SrNi4O8 (R-3m) (start: r²SCAN+U) was studied in G0W0 from r²SCAN+U with spin-orbit coupling, where its exchange splitting of the conduction band minimum from G0W0 on top of r2SCAN+U including spin-orbit coupling equals 0.00 eV.